{"compound": "orthorhombic HgCs2Cl4", "space_group": "Pnma", "method": "optB88-vdW", "elastic constant C33 [GPa]": 16.3, "elastic constant C44 [GPa]": 1.1, "elastic constant C66 [GPa]": 1.6}
{"compound": "tetragonal Ir8BaP4", "space_group": "I4/m", "method": "r2SCAN+SOC", "remark": "doubtful: it includes the strain energy of another functional's geometry", "formation energy [eV per atom]": -0.56}
{"compound": "orthorhombic ZnPdTi", "space_group": "Ama2", "method": "r²SCAN", "resistivity times mean free path along worst axis [×10⁻¹⁶ Ω m²]": 48.2}
{"compound": "I4/mcm Zr2Si(101) on P42/mnm TiO2(110)", "method": "r2SCAN+rVV10", "shortest distance across [Å]": 1.73, "interface dipole [eV]": -1.71}
{"compound": "orthorhombic Al2In2PAs3", "space_group": "Cmm2", "system": "ε_biax = +3% in the (001) plane", "method": "HSE", "calculated smallest direct gap [eV]": 1.577, "energy relative to the unstrained cell [meV/atom]": 13.56, "mean in-plane stress, positive in tension [GPa]": 2.849}
{"compound": "cubic Au7Cu", "space_group": "Fm-3m", "method": "r²SCAN", "net magnetic moment [μB per atom]": 0.00}
{"compound": "CdHgO2", "space_group": "R-3m", "system": "(11-20) surface, 7.0 Å film", "method": "GGA-PBEsol", "calculated band gap [eV]": 0.97}
{"compound": "cubic SnHgCa2", "space_group": "Fm-3m", "method": "HSE", "calculated least direct gap [eV]": 0.25}
{"compound": "monoclinic ZrTe5", "space_group": "Cm", "method": "HSE06+SOC", "undoped carriers of each sign (300 K) [per cm³]": 1.6e+16, "undoped carriers of each sign (600 K) [per cm³]": 1.4e+18, "undoped carriers of each sign (900 K) [per cm³]": 9.5e+18}
{"compound": "tetragonal Rh2MnCr", "space_group": "P4/mmm", "method": "r²SCAN", "resistivity times mean free path along worst axis [×10⁻¹⁶ Ω m²]": 7.01, "spin polarisation of current [%]": 1}
{"compound": "tetragonal Zr3MgN4", "space_group": "I4/mmm", "method": "GGA-PBEsol", "bulk modulus [GPa]": 243}
{"compound": "orthorhombic Ga9Ir3Y2", "space_group": "Cmcm", "system": "recoil-free γ-ray resonance absorption by iridium-193", "method": "r²SCAN", "mean isomer shift against Ir metal [mm/s]": -0.34}
{"compound": "tetragonal Ga2CaSe4", "space_group": "I422", "system": "Se vacancy", "method": "HSE", "remark": "further charges may be stable", "transition level above valence band (+2/0) [eV]": 1.06, "transition level below conduction band (+2/0) [eV]": 1.57, "transition level above valence band (0/-2) [eV]": 2.23, "transition level below conduction band (0/-2) [eV]": 0.40}
{"compound": "orthorhombic Li2NaSb", "space_group": "Amm2", "method": "GGA-PBEsol", "remark": "doubtful", "hole mass (harmonic mean over directions) [m_e]": 0.459}
{"compound": "orthorhombic Ni5Co", "space_group": "Amm2", "method": "r2SCAN+SOC", "spin magnetisation [T]": 0.99}
{"compound": "MgHg2Cd2Te5", "space_group": "I-4m2", "method": "HSE", "calculated band gap [eV]": 1.05}
{"compound": "Mg5PdAu4", "space_group": "P4/mmm", "method": "r²SCAN", "permittivity at 633 nm (ε1)": -26, "permittivity at 633 nm (ε2)": 11}
{"compound": "CoPt3", "space_group": "Pmm2", "method": "r²SCAN", "colour CIELAB (L*)": 86, "colour CIELAB (a*)": -1, "colour CIELAB (b*)": 4, "colour CIELAB (C*)": 4}
{"compound": "trigonal InNaSiF6", "space_group": "P312", "method": "r²SCAN", "hole mass (in the ab plane) [m_e]": 2.1, "hole mass (along c) [m_e]": 1.7}
{"compound": "interfacial Be occupying an Ga-or-In site in the TiN(001)/In0.5Ga0.5As(001) contact", "system": "at a coverage of 1.44 × 10¹⁴ atoms cm⁻²", "method": "r²SCAN", "remark": "the reference site may not be converged; an idealized interface; this method failed its lab check on Si and Ge", "segregation energy (from the interior of In0.5Ga0.5As) [eV]": -0.35}
{"compound": "monoclinic ScSO5H", "space_group": "C2/c", "method": "HSE", "calculated least direct gap [eV]": 6.81, "calculated band gap with spin-orbit coupling [eV]": 6.67}
{"compound": "tetragonal IrBaGe", "space_group": "P4/nmm", "method": "r2SCAN+rVV10", "log moment slope with log volume": -1.80, "hydrostatic bulk modulus [GPa]": 24.3}
{"compound": "monoclinic Ba3OSe2", "space_group": "C2/c", "method": "HSE", "calculated band gap [eV]": 3.56}
{"compound": "Y2SiO4S", "space_group": "Pbcm", "system": "at 600 K", "method": "r²SCAN", "cubic forces at classical thermal displacements percent of harmonic": 20, "four phonon percent of heat carrying phonons scattering": 7, "tunnelling percent of conductivity": 26}